Calculations on RuPd2In3 [P4/mmm] with DFT-r2SCAN yield an elastic constant (C11) of 201 GPa, an elastic constant (C12) of 117 GPa, an elastic constant (C13) of 131 GPa, an elastic constant (C33) of 172 GPa, an elastic constant (C44) of 71.0 GPa and an elastic constant (C66) of 73.2 GPa.
With DFT-r2SCAN, we obtain for CrMn2 [P63/mmc] a field gradient Vzz (Cr) of 0.75 ×10²¹ V/m², a field gradient's asymmetry (Cr) of 0.84, a quadrupole coupling size (Cr) of 2.72 MHz and a highest NQR line (Cr) of 1.51 MHz.
With SevenNet-0+D3(BJ) (machine-learned potential), we obtain for SrTiAs2O8 [C2/c] a volume of 14.0 Å³ per atom.
Calculations on a Nb-for-Hf substitution (Nb_Hf) in Ag2HfF6 [P-62m] with DFT-HSE06 yield a transition level above valence band (+1/0) of 3.09 eV and a transition level below conduction band (+1/0) of 1.47 eV.
With r2SCAN + SOC, we obtain for conduction electrons in MgAlO(PO4) [P2_1/c] a highest power factor over relaxation time (300 K) of 2.9 ×10¹⁰ W/(m K² s), a highest power factor over relaxation time (600 K) of 8.2 ×10¹⁰ W/(m K² s) and a highest power factor over relaxation time (900 K) of 15 ×10¹⁰ W/(m K² s).
With DFT-r2SCAN, we obtain for AlGe2 [Pmma] a shear modulus of 43 GPa and a Young's modulus of 107 GPa.
Calculations on the (0001) face of sodium lutetium sulfide [R-3m] (terminated by half a layer of Na over S) with DFT-r2SCAN yield a surface energy of 0.62 J/m².
Calculations on Pd6PtIn [C2/m] with DFT-r2SCAN yield an elastic constant (C11) of 257 GPa, an elastic constant (C12) of 169 GPa, an elastic constant (C13) of 126 GPa, an elastic constant (C22) of 224 GPa, an elastic constant (C23) of 158 GPa and an elastic constant (C33) of 262 GPa.